LaInHgS3 (space group Cmcm)
functional: DFT-r2SCAN
longest distance from In to its first shell of neighbours: 3.236 Å